Simulation summary

With Boltzmann equation in PET-MAD, on a structure that the potential relaxed and DFT didn't, we obtain for Lu2WO6 (C2/c) (temperature: 300) an orientationally averaged κph at T = 300 K from the BTE with MLIP force constants of 1.48 W/m-K, a largest principal value of the lattice thermal conductivity tensor at 300 K (machine learning interatomic potential, phonon BTE) of 1.88 W/m-K, a lowest directional lattice thermal conductivity at 300 K from the Boltzmann transport equation with a machine-learning interatomic potential of 1.27 W/m-K, a max/min LTC anisotropy at 300 K (MLIP-BTE) of 1.48, an average lattice thermal conductivity without isotope scattering at 300 K from the Boltzmann transport equation with a machine-learned interatomic potential of 1.49 W/m-K and a mean relative phonon linewidth at 300 K (BTE, machine-learning potential) of 4.08 %. With Boltzmann equation in PET-MAD, on a structure that the potential relaxed and DFT didn't, we obtain for Al4GeO8 (P-4m2) (temperature: 300) an orientationally averaged κph at T = 300 K from the BTE with MLIP force constants of 29.69 W/m-K, a largest principal value of the lattice thermal conductivity tensor at 300 K (machine learning interatomic potential, phonon BTE) of 30.89 W/m-K, a lowest directional lattice thermal conductivity at 300 K from the Boltzmann transport equation with a machine-learning interatomic potential of 27.28 W/m-K, a max/min LTC anisotropy at 300 K (MLIP-BTE) of 1.13, an average lattice thermal conductivity without isotope scattering at 300 K from the Boltzmann transport equation with a machine-learned interatomic potential of 30.45 W/m-K and a mean relative phonon linewidth at 300 K (BTE, machine-learning potential) of 0.68 %. Calculations on NaInO2 (sodium indate) (R-3m) (temperature: 300) with Boltzmann equation in PET-MAD, on a structure that the potential relaxed and DFT didn't yield an orientationally averaged κph at T = 300 K from the BTE with MLIP force constants of 10.91 W/m-K, a largest principal value of the lattice thermal conductivity tensor at 300 K (machine learning interatomic potential, phonon BTE) of 13.61 W/m-K, a lowest directional lattice thermal conductivity at 300 K from the Boltzmann transport equation with a machine-learning interatomic potential of 5.52 W/m-K, a max/min LTC anisotropy at 300 K (MLIP-BTE) of 2.47, an average lattice thermal conductivity without isotope scattering at 300 K from the Boltzmann transport equation with a machine-learned interatomic potential of 10.93 W/m-K and a mean relative phonon linewidth at 300 K (BTE, machine-learning potential) of 2.45 %. Calculations on zinc-blende beryllium polonide (temperature: 300) with Boltzmann equation in PET-MAD, on a structure that the potential relaxed and DFT didn't yield an orientationally averaged κph at T = 300 K from the BTE with MLIP force constants of 51.40 W/m-K, a largest principal value of the lattice thermal conductivity tensor at 300 K (machine learning interatomic potential, phonon BTE) of 51.40 W/m-K, a lowest directional lattice thermal conductivity at 300 K from the Boltzmann transport equation with a machine-learning interatomic potential of 51.40 W/m-K, a max/min LTC anisotropy at 300 K (MLIP-BTE) of 1.00, an average lattice thermal conductivity without isotope scattering at 300 K from the Boltzmann transport equation with a machine-learned interatomic potential of 51.40 W/m-K and a mean relative phonon linewidth at 300 K (BTE, machine-learning potential) of 0.54 %. With Boltzmann equation in PET-OMat, on a structure that the potential relaxed and DFT didn't, we obtain for Ag2BeSiTe4 (I-4) (temperature: 300) an orientationally averaged κph at T = 300 K from the BTE with MLIP force constants of 1.42 W/m-K, a largest principal value of the lattice thermal conductivity tensor at 300 K (machine learning interatomic potential, phonon BTE) of 1.46 W/m-K, a lowest directional lattice thermal conductivity at 300 K from the Boltzmann transport equation with a machine-learning interatomic potential of 1.33 W/m-K, a max/min LTC anisotropy at 300 K (MLIP-BTE) of 1.09, an average lattice thermal conductivity without isotope scattering at 300 K from the Boltzmann transport equation with a machine-learned interatomic potential of 1.43 W/m-K and a mean relative phonon linewidth at 300 K (BTE, machine-learning potential) of 3.10 %. With Boltzmann equation in PET-MAD, on a structure that the potential relaxed and DFT didn't, we obtain for YSc3O6 (Ia-3) (temperature: 300) an orientationally averaged κph at T = 300 K from the BTE with MLIP force constants of 7.97 W/m-K, a largest principal value of the lattice thermal conductivity tensor at 300 K (machine learning interatomic potential, phonon BTE) of 7.97 W/m-K, a lowest directional lattice thermal conductivity at 300 K from the Boltzmann transport equation with a machine-learning interatomic potential of 7.97 W/m-K, a max/min LTC anisotropy at 300 K (MLIP-BTE) of 1.00, an average lattice thermal conductivity without isotope scattering at 300 K from the Boltzmann transport equation with a machine-learned interatomic potential of 7.98 W/m-K and a mean relative phonon linewidth at 300 K (BTE, machine-learning potential) of 1.71 %.